Calculations on indium(III) sulfide (In2S3) (space group C2/m) with r2SCAN yield a lowest optical phonon at the zone centre (negative if imaginary) of 43.48 cm⁻¹, a mean lattice thermal conductivity at 300 K of 1.115 W/(m K) and a mean lattice thermal conductivity at 300 K with a single isotope of each element of 1.116 W/(m K).
Calculations on Ba6Ge2O (space group P21/c) with r2SCAN yield a gap slope with pressure of -45.8 meV/GPa, a theoretical gap slope with log volume of 1.01 eV, a theoretical least direct gap slope with log volume of 1.01 eV and a hydrostatic bulk modulus of 22.2 GPa.
With r2SCAN, we obtain for Ge7Si25 (space group P1) a static dielectric constant of 12.3.
Calculations on Sn5SeS4 (space group C2/m) with r2SCAN+rVV10 yield a nearest neighbours (Sn–S) of 2.84 Å and a nearest neighbours (Sn–Se) of 2.96 Å.
With LDA, we obtain for LiMoOsAl (space group F-43m) a volume of 13.3 Å³/atom.
With r2SCAN, we obtain for CsLaS2O8 (space group P-3m1) a theoretical smallest direct gap of 5.370 eV.
Calculations on InGa3O6 (space group Pna21) with r2SCAN yield a formation energy of -2.01 eV/atom.
With r2SCAN+rVV10, we obtain for La4AsSe3 (space group I4/mmm) a permittivity at 633 nm (ε1) of 2.0 and a permittivity at 633 nm (ε2) of 1.9.
Calculations on C24H30S2Se4 (space group P-1) with r2SCAN+rVV10 shifted to the HSE06 gap yield a refractive index at 589 nm (at 35° from b) of 1.69, a refractive index at 589 nm (at 32° from a) of 2.11 and a refractive index at 589 nm (at 27° from c) of 3.73.
With HSE06, we obtain for SrCa5O6 (space group C2/m) a theoretical band gap of 5.19 eV.
Calculations on HgSnSe (space group Cmcm) with r2SCAN+rVV10 yield a field gradient Vzz (Sn) of 15.4 ×10²¹ V/m², a field gradient's asymmetry (Sn) of 0.60, a field gradient Vzz (Se) of 5.73 ×10²¹ V/m² and a field gradient's asymmetry (Se) of 0.01.
Calculations on C12H14N2O7S (space group P-1) with r2SCAN+rVV10 yield an energy above hull of 175 meV/atom, a cohesive energy of 4.86 eV/atom and a density of 1.66 g/cm³.